compound  space group  functional  result  measured
Zn2AlO2N  Pca2_1  r²SCAN  density 5.00 g/cm³; energy above competing phases 39 meV/atom; cohesive energy 4.49 eV/atom  -
BeCd2S3  P-3m1  r²SCAN  density 5.185 g/cm³; mean distance to the nearest neighbour 2.558 Å; lattice constant a 3.643 Å; lattice constant c 9.197 Å; mean distance from the Be site to its 6 nearest neighbours 2.442 Å  -
Nb2Mg  I4/mmm  r²SCAN  density 6.089 g/cm³; mean distance to the nearest neighbour 2.842 Å; lattice constant a 3.465 Å; mean distance from the Mg site to its 10 nearest neighbours 3.015 Å  -
NaCl-type BaS  -  r2SCAN+rVV10  density 4.31 g/cm³; energy above competing phases -327 meV/atom; cohesive energy 5.10 eV/atom  density = 4.25 g/cm³ (given as specific gravity), cohesive energy = 918 kJ/mol, or 4.76 eV per atom (heats of formation)